Crystal  Space group  Theory  Area-weighted surface energy ⟨γ⟩ from the Wulff construction (MLIP-relaxed slabs, no DFT relaxation) [J/m²]  Area fraction of the dominant facet family in the Wulff shape (slabs relaxed by MLIP only) [%]  Flatness of the Wulff construction from ML-relaxed slabs without DFT relaxation  Elongation ratio of the Wulff construction (ML-potential-relaxed slabs, no DFT relaxation)  Equilibrium morphology sphericity from slabs optimized solely with a machine learning force field
Ni<sub>3</sub>Cu<sub>2</sub>Be<sub>4</sub>Zn<sub>2</sub>  I4/mmm  PET-OMat, on slabs that it relaxed and DFT didn't  1.43  42  1.64  1  0.88